compound  symmetry  functional  remark  result
V2SO6  P42/mnm  r2SCAN  another spin order may be lower  net moment 2.00 μB/formula unit
Fe2 Ge2 Lu1 Mn2  #18  PBE  -  total spin moment per formula unit 0.00 μB